Calculated properties

r2SCAN+rVV10 run on thallium mercury chloride (TlHgCl3) in Pnma, orthorhombic finished: unit cell volume = 536.0 Å³, number of atoms in the cell = 20, volume per atom = 26.80 Å³
DFT (LDA) run on mercury selenide (HgSe2) in Pa-3, cubic finished: conventional cell volume (Z = 4) = 293.3 Å³
r2SCAN+rVV10 run on B4AsP3 in P-43m finished: cell volume = 96.72 Å³, number of atoms in the cell = 8
SevenNet-l3i5 (machine-learned potential) run on RuCo intermetallic in Cmmm, orthorhombic (remark: doubtful: it relaxed to a cell whose proportions differ from the given one's by over 8%) finished: volume of the conventional unit cell (Z = 2) = 49.98 Å³
hybrid DFT (HSE06) run on cadmium zinc sulfide (Cd4ZnS5) in Imm2, orthorhombic finished: unit cell volume = 486.5 Å³, number of formula units Z = 2, volume per atom = 24.32 Å³
DFT (r2SCAN) run on rubidium silver oxide (Rb3AgO3) in P-1, triclinic finished: conventional cell volume (14 atoms) = 289.8 Å³
r2SCAN+rVV10 run on potassium palladium sulfide (K2Pd3S4) in Fmmm, orthorhombic finished: cell volume V = 819.7 Å³, number of formula units Z = 4
SevenNet-0 (machine-learned potential) run on gold cadmium indium sulfide (AuCd2InS4) in I-42m, tetragonal finished: unit cell volume = 414.5 Å³, number of atoms in the cell = 16, volume per atom = 25.91 Å³
PBE+D3(BJ) run on S3 Se1 W2 in Pmc21, orthorhombic finished: unit-cell volume = 216.2 Å³, number of formula units Z = 2
DFT (PBEsol) run on cadmium metal in Fm-3m, cubic (remark: doubtful) finished: unit cell volume (4 atoms) = 84.23 Å³
DFT (PBEsol) run on hafnium tantalum nickel silicide (HfTaNi4Si4) in Cmmm, orthorhombic finished: unit cell volume (20 atoms) = 257.8 Å³
PBE+U run on Ba2ErNi3O8 in P4/mmm finished: cell volume V = 177.5 Å³, number of formula units Z = 1
DFT (PBEsol) run on Co3IrAl2Ga2 intermetallic in Pmmm, orthorhombic finished: conventional cell volume (Z = 1) = 95.97 Å³
AM05 run on As1 Li6 P1 in P-6m2, hexagonal finished: conventional cell volume = 124.0 Å³, number of atoms in the cell = 8, volume per atom = 15.50 Å³
r2SCAN+rVV10 run on cadmium zinc oxide (Cd3Zn4O7) in R3m, rhombohedral finished: unit-cell volume (hexagonal axes) = 563.2 Å³, number of formula units Z = 3, volume per atom = 13.41 Å³
DFT (PBE) run on hafnium zirconium aluminum nitride (HfZr3Al4N8) in P-3m1, trigonal finished: unit cell volume = 169.1 Å³, number of atoms in the cell = 16, volume per atom = 10.57 Å³